AlNbAs2Br2 [Pm], free-standing 2D crystal, 1L by PET-MAD-S 1.6+D3(BJ) (machine-learned potential) (remark: doubtful: it relaxed to a cell whose proportions differ from the given one's by over 8%) -> cleaving energy 0.37 J/m²
WMoS2Te2 [Cm], sheet, 2 layers by PET-OMAD-S+D3(BJ) (machine-learned potential) -> cleaving energy 0.88 J/m²
ordered W0.5Mo0.5S2 [Cm], free-standing 2D crystal, 2-layer stack by PET-OMAD-S+D3(BJ) (machine-learned potential) -> cleaving energy 0.94 J/m²
Sn4S5Se3 [P3m1], sheet, 2 layers by MACE-MPA-0+D3(BJ) (machine-learned potential) -> cleaving energy 0.37 J/m²